[DFT-r2SCAN] Pt9Ga2Sn in P4/mmm: intraband plasma frequency = 2.66 eV, root-mean-square Fermi velocity = 2.83 ×10⁵ m/s, resistivity–mean free path product (ρλ) = 21.2 ×10⁻¹⁶ Ω m², ω_p,min = 1.88 eV, largest principal value of ω_p = 2.98 eV, ρλ product along the best axis = 17.5 ×10⁻¹⁶ Ω m²
[PET-OMat-S (machine-learned potential)] La3In2 in Immm: lowest ω_opt(Γ) (< 0 if imaginary) = 30.77 cm^-1
[r2SCAN+rVV10 with HSE06 band edges] P63/mmc CaIn2P2(0001) on I4/mcm TlInTe2(110): VBO (film relative to the substrate) = 0.504 eV, CBO (film relative to the substrate) = 0.733 eV
[DFT-HSE06] BaAgSeF in P4/nmm, (100)-oriented surface, BaAgSeF termination above BaAgSeF, from the bulk band edges: CBM depth below vacuum = 2.23 eV
[r2SCAN+U] SrCrF5 in C2/c: hull distance = 25 meV atom⁻¹, crystal density = 3.55 g/cc
[HSE06+SOC] Ba3In2P4 in C2/c, CB electrons: Seebeck coefficient S at T = 900 K and doping concentration 1e+18 cm⁻³ = -719 uV/K, Seebeck coefficient S at T = 900 K and doping concentration 1e+19 cm⁻³ = -521 uV/K, Seebeck coefficient S at T = 900 K and doping concentration 1e+20 cm⁻³ = -326 uV/K, Seebeck coefficient S at T = 900 K and doping concentration 1e+21 cm⁻³ = -143 uV/K
[r2SCAN+rVV10 with HSE06 band edges] BaSb2F12 in P-1, S substituting for F, site 2i at 0.24 0.4 0.55 (remark: further charges may be stable): 0–0 transition energy for hole capture starting from charge state -1 = 5.79 eV, E_rel (h⁺ capture at q = -1) = 1.55 eV, average phonon energy ⟨ħω⟩ for hole trapping at a defect of charge -1 = 40 meV, HR factor S, lower limit (h⁺ capture, charge state -1) = 38.7, classical nonradiative hole-trapping barrier (defect charge -1 before capture) = 2.90 eV, peak photon energy emitted if hole capture by the -1 charge state is radiative = 4.24 eV
[DFT-r2SCAN] Zn2STe in P-4m2, -1.6% uniaxial strain along [001]: average volume per atom = 23.7 Å3/atom